| formula | space group | theory | result |
|---|---|---|---|
| Ca₂MgMoO₆ | No. 225 | WC | unit cell volume 466.8 Å³; number of formula units Z 4 |
| SnPSe3 | P21/c | vdW-DF2 | unit cell volume (20 atoms) 582.3 Å³; volume per atom 29.12 Å³ |
| ordered Hg₀.₅Cd₀.₅ | No. 191 | r2SCAN+rVV10 | unit cell volume (2 atoms) 48.50 Å³ |
| ordered AlAs₀.₂₅P₀.₇₅ | No. 38 | GFN1-xTB (tight binding) | unit cell volume 342.8 Å³; number of atoms in the cell 16 |
| AcCrO₃ | No. 221 | r2SCAN+rVV10 | unit cell volume 60.35 Å³; number of atoms in the cell 5; volume per atom 12.07 Å³ |
| CuGa₃P₂Se₂ | No. 115 | LDA | unit cell volume (8 atoms) 164.1 Å³ |
| SiGeO₄ | No. 18 | PBE | unit cell volume 104.3 Å³; number of formula units Z 2 |
| SnTe | R-3m | r2SCAN+rVV10 | unit cell volume (hexagonal axes, 12 atoms) 402.6 Å³ |
| cadmium selenide | No. 166 | PBEsol+D3 | unit cell volume (hexagonal axes, Z = 6) 301.3 Å³; volume per atom 25.10 Å³ |
| Pb₄SnTe₅ | No. 71 | LDA | unit cell volume 635.0 Å³; number of formula units Z 2 |
| NbW₂MoC₄ | No. 35 | PBEsol | unit cell volume (16 atoms) 168.0 Å³ |
| Rb₃IrF₆ | No. 12 | r2SCAN | unit cell volume 377.8 Å³; number of atoms in the cell 20 |